Computed values

[HSE] inverse spinel Zn2SnO4 in Imma, (101) surface, ending in half a plane of Zn over Zn and 4 O, from the bulk band edges: surface electron affinity = 3.14 eV; vs experimental value: Zn2SnO4 (Fd-3m): surface electron affinity = 4.1 eV
[r²SCAN] AgPdF6 in P-1, (01-1) slab, F termination above F and F, from the bulk band edges: surface electron affinity = 8.19 eV
[r²SCAN] Ba3Al10GeO20 in C2/m, (100) slab, 2 O termination above Ba, from the bulk band edges: surface electron affinity = 0.56 eV
[r²SCAN+rVV10] perovskite BaUS3, (100) slab, 2 S termination above Ba, from the bulk band edges: surface electron affinity = 4.74 eV
[r²SCAN] Ag3NSeO3 in R3c, (11-20) slab, Ag termination above O, from the bulk band edges: surface electron affinity = 4.52 eV
[HSE] Na2CuV2O4F6·2H2O in P2_1/c, (001) slab, H termination above H and O, from the bulk band edges: surface electron affinity = 3.43 eV
[HSE] half-Heusler ScAuSn, (311) slab, a half-occupied layer of Au termination above Sc, from the bulk band edges: surface electron affinity = 3.15 eV
[HSE] GaAl(BO3)2 in R-3, (10-11) slab, a half-occupied layer of Ga termination above O, from the bulk band edges: surface electron affinity = 2.98 eV
[r²SCAN+U] TiGeVO6 in P4_2nm, (100) slab, 3 O termination above TiGeV, from the bulk band edges: surface electron affinity = 5.73 eV
[HSE] Rb2Pt(CN)4 in Imma, (001) surface, ending in 2 N over half a plane of Rb and 2 C, from the bulk band edges: surface electron affinity = 3.49 eV
[HSE] alpha-MnMoO4-type CrVO4 in C2/m, (001) surface, ending in 2 O over Cr (out of CrO) and 2 O, from the bulk band edges: surface electron affinity = 4.55 eV
[HSE] T2-MgAl2C2, (10-10) slab, a half-occupied layer of Mg termination above AlC, from the bulk band edges: surface electron affinity = 1.10 eV